{"compound": "orthorhombic CoGa4Y", "space_group": "Pmma", "method": "r²SCAN", "ε1 at 633 nm": 4.8, "imaginary relative permittivity (2nk) at 633 nm": 28}
{"compound": "tetragonal IrP2RhSr", "space_group": "I-4m2", "method": "r²SCAN", "ε1 at 633 nm": 2.4, "imaginary relative permittivity (2nk) at 633 nm": 11}
{"compound": "orthorhombic Ca3Pd2Sn7", "space_group": "Cmmm", "method": "r²SCAN", "ε1 at 633 nm": -5.2, "imaginary relative permittivity (2nk) at 633 nm": 16}
{"compound": "monoclinic Ag5Au2Zn4", "space_group": "C2/m", "method": "r²SCAN", "ε1 at 633 nm": -18, "imaginary relative permittivity (2nk) at 633 nm": 6.2}
{"compound": "hexagonal LaRh3Sn2", "space_group": "P6mm", "method": "r²SCAN", "ε1 at 633 nm": -3.3, "imaginary relative permittivity (2nk) at 633 nm": 15}
{"compound": "BaZn2Al2", "space_group": "I4/mmm", "method": "r²SCAN", "ε1 at 633 nm": -2.3, "imaginary relative permittivity (2nk) at 633 nm": 19}
{"compound": "trigonal AuPd2Sr6", "space_group": "P-31m", "method": "r²SCAN", "ε1 at 633 nm": -8.5, "imaginary relative permittivity (2nk) at 633 nm": 9.4}
{"compound": "orthorhombic Hf2Ir3Pt3", "space_group": "Pmmm", "method": "r²SCAN", "ε1 at 633 nm": 9.8, "imaginary relative permittivity (2nk) at 633 nm": 20}
{"compound": "IrAl3", "space_group": "Cmcm", "method": "r²SCAN", "ε1 at 633 nm": 12, "imaginary relative permittivity (2nk) at 633 nm": 25}
{"compound": "tetragonal Cu4P2SbSr", "space_group": "P4/mmm", "method": "r²SCAN", "ε1 at 633 nm": -1.4, "imaginary relative permittivity (2nk) at 633 nm": 7.6}
{"compound": "hexagonal AuHfZn", "space_group": "P-6m2", "method": "r²SCAN", "ε1 at 633 nm": -2.7, "imaginary relative permittivity (2nk) at 633 nm": 19}
{"compound": "monoclinic HfN6Zr5", "space_group": "C2/m", "method": "r²SCAN", "ε1 at 633 nm": -15, "imaginary relative permittivity (2nk) at 633 nm": 1.5}